Simulation summary

formula, space group, method, remark, magnetic moment [μB per formula unit]
GaLi₇N₆Zn₄, #21, r²SCAN, -, 0.00
Co₁₃Fe₆La₅, #166, PBE, another spin order may be lower, 29.23
cubic CuLaO₃, -, r²SCAN, -, 0.00
rhombohedral F₃Ti, -, r²SCAN, -, 1.0
Al₆Ge, #11, r²SCAN, -, 0.00
Co₂Cu, #123, WC, another spin order may be lower, 3.53
La₂OSn, #63, HSE06, -, 0.00
Sc6InS3, P21/m, r²SCAN, the magnetic order is undecided, 0.00
KLaPt4, F-43m, r²SCAN+rVV10, -, 0.00
AlMnNi₂, #225, PBEsol, -, 4.02
La8As3P3N, R-3m, r²SCAN+rVV10, -, 1.30
O₄V₂Zn, #1, r²SCAN+U, -, 1.3
CuDyGe₂Ni, #119, LDA, another spin order may be lower, 4.76
ilmenite NaO₃Sb, -, r²SCAN+rVV10, -, 0.00
M'-type O₄TaY, -, HSE06, -, 0.00
As₂CuMn₂Rb, #129, r²SCAN, -, 0.00
CsPrSe₂, #166, r²SCAN+rVV10, 4f moments left out, 0.00
Mn2Co2Ni5, C2/m, r²SCAN, another spin order may be lower, 14.47
PdZnAs, F-43m, r²SCAN, -, 0.00
HgLi₂O₄Si, #121, r²SCAN, -, 0.00
Mg₂Se₆Zn, #14, r²SCAN+rVV10, -, 0.00
CoF₂NbO₂, #15, r²SCAN, another spin order may be lower, 2.00
K2Ce2CrSe6, C2/m, r²SCAN+rVV10, -, 4.00
Cu₂PbTm₂, #127, r²SCAN, 4f moments left out, 0.00
Cu₂GeSe₃, #5, PBE, -, 0.00
B₂FHgO₃, #148, r²SCAN+rVV10, -, 0.00
F₂₄LiMn₃Tl₉, #123, r²SCAN+U, the magnetic order is undecided, 3.00
BaMgP₂, #62, r²SCAN+rVV10, -, 0.00
Al₂GeO₆Sr, #14, r²SCAN, -, 0.00
MoNbSe₃Te, #156, LDA, -, 0.00
F₆IrNa₂, #162, mBEEF, other calculations of this phase find no net moment, 1.00
Co₂NiRu₃, #156, PBEsol, another spin order may be lower, 3.69